DFT results

We ran r2SCAN with HSE06 band edges on interstitial Cl in ferroelectric lithium metatantalate (defect formation energy minimized over growth conditions) and found that its charge-state +5 formation energy (EF at the VB maximum) is -2.80 eV, its charge-state +2 formation energy (EF at the VB maximum) is 0.92 eV, its charge-state +1 formation energy (EF at the VB maximum) is 3.02 eV, its charge-state 0 formation energy (EF at the VB maximum) is 5.93 eV and its charge-state -1 formation energy (EF at the VB maximum) is 8.20 eV.
We ran r2SCAN+rVV10 on LaSn3S6 (space group P21/m) and found that its mean Bader charge on lanthanum atoms is 1.90 e, its mean Bader charge on tin atoms is 1.36 e and its mean Bader charge on sulfur atoms is -1.00 e.
We ran r2SCAN with spin–orbit coupling on hole-type charge carriers in LaAgSb2 (space group P4/nmm) (remark: The undoped crystal's own electrons and holes change the coefficient by 10 μV/K or more up to 10²¹ per cm³ at 300 K, up to 10²¹ at 600 K and up to 10²¹ at 900 K, and the second set's often at heavier doping and lower temperature too. Those values, of which some even have their sign reversed, hang on the overlap, and on giving electrons and holes the same relaxation time. r2SCAN can close a real gap) and found that its thermopower S with 1e+21 carriers/cm³ at 900 K is -39 uV/K.
We ran r²SCAN on AuIrS4 (space group P2/m) and found that its E above hull is 0.0 meV atom⁻¹, its cohesive energy per atom is 4.05 eV atom⁻¹, its calculated density is 7.56 g/cm^3 and its SOC-corrected formation energy is -0.331 eV atom⁻¹.
When P-3m1 Ti2O(10-10) on Cmce FeSi2(201) is calculated with r2SCAN+rVV10, the closest atomic contact across the interface is 2.32 Å and the interface dipole potential step ΔV is -0.79 eV.
We ran r²SCAN on In4BAs3Sb2 (space group Cm) and found that its average nearest-neighbor distance at the 4-coordinate B site is 2.289 Å.
When Pr2O2Te (praseodymium oxytelluride) (space group I4/mmm) is calculated with r2SCAN+rVV10, the ΔEf is -3.18 eV atom⁻¹.
When IrAg2Zn5 (space group I4/mmm) is calculated with r²SCAN, the bare conduction-electron plasma energy Ep is 6.25 eV, the minimum Drude plasma frequency over polarization directions is 4.69 eV, the lowest-energy plasmon is 12.83 eV, the −ε1/ε2 at 633 nm is 0.57, the solar absorptance of an opaque sample is 32 % and the light transmittance τv of a 10 nm layer is 32 %.
We ran r²SCAN on BaCu3S3 (space group R-3) and found that its mean atomic volume is 20.4 Å³ per atom.
We ran r2SCAN+D3(BJ) on NbZr3Se5Te3 (space group P3m1) and found that its calculated band gap Eg is 0.00 eV.
We ran r2SCAN+rVV10 with HSE06 band edges on Pnma MoO3(100) on Pm-3m TlBr(110) and found that its valence band discontinuity ΔEv (positive if higher in MoO3) is -3.16 eV and its conduction band discontinuity ΔEc (positive if higher in MoO3) is -1.81 eV.
When Sc2Pd6B (space group Fm-3m) is calculated with r²SCAN, the calculated band gap Eg is 0.00 eV.
When Mg2Ge2As3P (space group C2) (T/K = 600) is calculated with r²SCAN, the κph ∥ a is 6.9 W/m·K, the lattice contribution to the b-axis thermal conductivity is 6.3 W/m·K and the κL along c is 6.2 W/m·K.
We ran at 0 K, r2SCAN on keatite (silicon(IV) oxide) and found that its largest component of the clamped Pockels tensor is 0.15 pm/V, its largest clamped electro-optic figure of merit n³r/ε with ε along the field is 0.11 pm/V and its n³r^S in the optimum orientation is 0.5 pm/V.
We ran r²SCAN on Y4MgS7 (space group Cm) and found that its conduction-band effective mass along b is 0.34 m0, its conduction-band effective mass at 3° from the a axis is 0.69 m0 and its effective mass of electrons at an angle of 3° to the normal of the ab plane is 2.9 m0.
When hexagonal holmium(III) hydride is calculated with r²SCAN, the Im ε_inter at ħω = 3 eV is 7.7 and the Im ε_inter at ħω = 5 eV is 6.4.